Formula, Symmetry, System, experiment, Method, Remark, Result
MnZr₃Hf₃Sb₂, P6̄2m, -, -, r2SCAN + spin-orbit coupling, -, magnetic anisotropy energy density 0.64 MJ/m³; magnetic anisotropy energy (MAE) 0.77 meV per magnetic atom
lead dioxide, C2/m, at 300 kelvin, -, r2SCAN, -, a-axis κph within one 100 nm crystallite 4.1 W/(m·K); phonon thermal conductivity in the b direction inside one 100 nm grain 9.5 W/(m·K); κL along c in a single 100 nm grain 3.5 W/(m·K)
gadolinium vanadate, I4₁/amd, -, -, r2SCANh, -, computed max. energy gap near EF 4.222 eV; computed E_gap (HOMO-LUMO) 4.222 eV; maximum spin magnetic moment on a single atom 6.950 μB
LaPtNi, Imma, -, -, r2SCAN, -, e-ph coupling constant 0.240; electron mean free path at 300 K 7.147 nm
β-SrCN2, R-3m, -, SrCN2 (phase not stated): formation enthalpy = -72.5 kcal/mol (298 K), LDA, doubtful: it includes the strain energy of another functional's geometry, heat of formation -1.00 eV per atom
C₁₀H₁₆BrCuN₄Se₂, C2/c, -, -, r2SCAN+rVV10, -, effective mass of electrons 4.50 m_0
NdS₃O₁₁H, P2₁/c, -, -, r2SCAN, -, electron DOS effective mass 4.4 m_0; conduction band effective density of states Nc at 300 K 2.3e+20 cm⁻³; energy distance from the lowest conduction band to the next 0.00 eV; hole effective mass mp* 11 m_0; hole DOS effective mass 11 m_0; hole effective density of states (Nv) at 300 K 9e+20 cm⁻³
AlSc₂Na₃O₆, C2/m, -, -, r2SCAN, -, magnitude of the Al quadrupole coupling constant 1.41 MHz; highest ν_NQR(Al) 0.399 MHz
MoW₇, Im3̄m, at 300 kelvin, -, r2SCAN, "metallic, and in good metals electrons carry most of the heat; the lattice part leaves out scattering by electrons, so may be too high", electronic thermal conductivity κe at 300 K estimated using the Wiedemann-Franz law 140 W/(m·K); lattice contribution to the thermal conductivity 65 W/(m·K); lattice thermal conductivity without isotope scattering 79 W/(m·K); lattice thermal conductivity including grain-boundary scattering (100 nm grains) 29 W/(m·K); thermal diffusivity α (lattice only) 26 mm²/s; isochoric heat capacity per unit volume 2.46 MJ/(m³ K); specific-heat-weighted anharmonic phonon linewidth in percent of frequency 0.089
Cu3Co9O16, Cm, -, -, r2SCAN+U, -, total magnetic moment per atom 0.00 μB per atom
DyTiO3Cl, C2/m, at 300 K, -, r2SCAN, -, a-axis κph within one 100 nm crystallite 2.7 W/(m·K); phonon thermal conductivity in the b direction inside one 100 nm grain 4.6 W/(m·K); κL along c in a single 100 nm grain 1.6 W/(m·K)
C12H9GdN2O8, Cc, -, -, r2SCAN+rVV10, -, "B/G 2.31; longitudinal sound velocity 4.15 km s⁻¹; shear wave velocity 2.17 km s⁻¹; average sound velocity 2.43 km s⁻¹; characteristic Debye temperature Θ 335 K; κph,min 1.0 W/(m·K)"
amorphous Hf30Al29Ti22Nb19 oxide, -, -, -, r2SCAN, a learned potential made the glass, ε(0) 17.523
Ti4ZnInC2, P-6m2, -, -, r2SCAN, -, spectral reflectance R(λ) at 450 nm 47 %; spectral reflectance R(λ) at 550 nm 46 %; spectral reflectance R(λ) at 633 nm 44 %; spectral reflectance R(λ) at 650 nm 43 %
Zn₂Rh₂LaB, P4/mmm, -, -, r2SCAN, -, principal EFG component Vzz at the Zn site -4.75 ×10²¹ V/m²; ηQ(Zn) 0.00; magnitude of the Zn quadrupole coupling constant 14.0 MHz; highest ν_NQR(Zn) 4.21 MHz; principal EFG component Vzz at the B site 1.52 ×10²¹ V/m²; ηQ(B) 0.00
"trigonal SrMg₂N₂(0001)/cubic BP(111)B junction, fit 2", -, -, -, r2SCAN+rVV10, -, work of separation per unit area 3.00 J m-2; smallest cross-interface atomic separation 1.29 Å; interfacial dipole shift -3.27 eV